DFT results

| Crystal | Symmetry | System | Theory | Remark | Result | lab value |
|---|---|---|---|---|---|---|
| Co4AlSi3 | R3 | (01-12) surface | r2SCAN | - | specific surface energy 2.23 J m⁻² | - |
| Gd₄Al₄O₁₁ | Pm | - | r2SCAN | - | density-of-states mass of conduction electrons 39 m0; electron effective density of states (Nc) at 300 K 6.1e+21 cm^-3; energy difference from the first conduction band to the next with the same spin 0.00 eV; energy of the opposite-spin conduction band minimum above the CBM 0.03 eV; valence-band hole effective mass 0.88 m0; hole DOS mass mdh 0.77 m0 | - |
| Mn₃Cl₇F | Cm | - | r²SCAN+U+rVV10 | - | magnetic moment 1.18 μB per atom | - |
| CdGeN2 | I-42d | at 300 K | r2SCAN | - | lattice thermal conductivity along the a axis within a single 100 nm grain 8.9 W m-1 K-1; lattice thermal conductivity along the b axis within a single 100 nm grain 8.9 W m-1 K-1; intragrain lattice thermal conductivity along c for a grain size of 100 nm 7.7 W m-1 K-1 | - |
| Th2Ni17-type Yb₂Fe₁₇ | - | - | r2SCAN | - | magnetic moment 2.37 μB per atom | - |
| LaAgSi₂ | P2₁/m | - | r2SCAN | - | atomic volume 20.9 A^3/atom | - |
| AuGeTe4 | C2/m | -1.2% biaxial strain in the (010) plane | r2SCAN | - | min. optical phonon freq. at Γ (imag. as negative) -29.44 cm-1 | - |
| Ca₂Cu₄Si₃P | P4mm | - | r2SCAN | - | interband ε2 at 3 eV 11; interband ε2 at 5 eV 7.4 | - |
| BaLaAgS₃ | Pnma | - | r²SCAN+rVV10 | - | energy above hull (E_hull) 13 meV per atom; atomization energy per atom 5.08 eV/atom; volumetric mass density 5.33 g cm⁻³ | - |
| Bi₂ZrO₅ | Pnma | Al interstitial defect | a hydrogen-like model (on r²SCAN's band mass) | a hydrogen-like estimate | EC − ED 0.00 eV; deepest defect transition level, from the nearer of the VBM and CBM 0.01 eV | - |
| Bi₂Se₃ (bismuth(III) selenide) | R-3c | - | r²SCAN+rVV10 | - | energy above hull (E_hull) 76 meV per atom; atomization energy per atom 3.00 eV/atom; volumetric mass density 7.03 g cm⁻³; formation energy E_f calculated with spin–orbit coupling (SOC) -0.251 eV/atom | Bi2Se3 (R-3m): cohesive energy 2.62 eV per atom (heats of formation), formation enthalpy -33.5 kcal/mol (298 K, high-temperature calorimetry); Bi2Se3 (hexagonal, R-3m): density 7.5 g/cm³ (298 K) |
| ZnGa₂Se₄ (zinc gallium selenide) | P-42m | - | evGW0@r²SCAN | - | calculated band-gap energy 2.52 eV | ZnGa2Se4 (phase not stated): band gap 2.2 eV (298 K, approximate; structure uncertain) |